Ni5Cu3Zn3 (space group P1)
functional: r2SCAN
unscreened Drude plasma frequency ħω_p: 4.54 eV
minimum Drude plasma frequency over polarization directions: 4.08 eV
lowest-energy plasmon: 11.20 eV
localized surface plasmon resonance quality factor −ε1/ε2 at 633 nm: 0.40
solar energy absorption of an opaque layer: 35 %
daylight transmittance of a 10 nm film: 26 %